monoclinic Rb2KHoF6 (#14) was studied in r2SCAN, where its effective mass of holes in the b direction equals 29 m0. Within r²SCAN+U, monoclinic MgMnAu2O6 (#15) is found to have a hole effective mass at 10 degrees from the crystallographic a direction of 17 m0 and an effective mass of holes in the b direction of 20 m0. Within r²SCAN+rVV10, RbYZnS3 (Cmcm) is found to have an effective hole mass parallel to a of 0.37 m0, a m*_h,∥c of 3.3 m0 and an effective mass of holes in the b direction of 4.3 m0. Within r2SCAN, tetragonal SrMnAsF (#129) is found to have a hole effective mass in the ab plane of 0.44 m0. orthorhombic Ca2ZnCrN4 (#31) was studied in r2SCAN, where its effective hole mass parallel to a equals 1.5 m0, its effective mass of holes in the b direction equals 3.4 m0 and its m*_h,∥c equals 5.0 m0. Within r2SCAN, monoclinic Zn2ZrF8 (#12) is found to have a hole effective mass at 4° from the c* axis of 1.7 m0 and a hole effective mass at 4 degrees from the crystallographic a direction of 5.1 m0. orthorhombic BaBi(SeO3)2Cl (#36) was studied in r2SCAN, where its m*_h,∥c equals 8.5 m0, its effective hole mass parallel to a equals 9.9 m0 and its effective mass of holes in the b direction equals 16 m0. Within r2SCAN, orthorhombic Rb2Ni2PtS4 (#69) is found to have an effective hole mass parallel to a of 4.9 m0, an effective mass of holes in the b direction of 6.2 m0 and a m*_h,∥c of 25 m0. C12H14N4NiO6 (P-1) was studied in r²SCAN+rVV10, where its hole effective mass at 13° from [01−1] equals 9.8 m0 and its hole effective mass at 19° from [1−1−1] equals 13 m0. Within r²SCAN+rVV10, orthorhombic GdPoAt (#59) is found to have an effective hole mass parallel to a of 0.26 m0, an effective mass of holes in the b direction of 0.65 m0 and a m*_h,∥c of 38 m0. Within r²SCAN+rVV10, HS2IO8 (P21/c) is found to have an effective mass of holes in the b direction of 2.0 m0 and a m*_h,∥c of 10 m0. Within r²SCAN+rVV10, triclinic C7H14ClN10NdO6 (#2) is found to have an effective mass of holes in the [1−10] direction of 9.7 m0.